Computed values

LDA run on CrMnTiO6 (P312) (remark: not the ground state) finished: magnetic moment per formula unit = 5.00 μB
r²SCAN run on orthorhombic lanthanum borate finished: magnetic moment per formula unit = 0.00 μB
r2SCAN+rVV10 run on LiMn2Br6 (P1) finished: net moment = 9.0 μB per formula unit
r²SCAN run on chloryl fluoride (ClO2F) (P2_12_12_1) finished: net magnetic moment = 0.00 μB/formula unit
PBE run on RuTaO4 (Cmmm) finished: magnetic moment = 0.44 μB per formula unit
r²SCAN run on AlCo2W3 (P2/c) (remark: the magnetic order is undecided) finished: net moment = 2.26 μB per formula unit
r²SCAN run on Zr3RuB4 (Pmmm) (remark: the magnetic order is undecided) finished: net moment = 0.06 μB per formula unit
PBE+U run on IrNiSr2O6 (C2/m) finished: total spin moment = 0.00 μB/formula unit
r²SCAN run on Pt2AuAl (P4/nmm) finished: net moment per formula unit = 0.00 μB
r²SCAN run on Sc3Ge2 (P6_3mc) finished: net moment = 0.00 μB/formula unit
PBEsol run on FeCo (P-3m1) (remark: doubtful) finished: magnetic moment = 0.00 μB per formula unit
r²SCAN run on LuCsTe2 (R-3m) finished: net moment per formula unit = 0.00 μB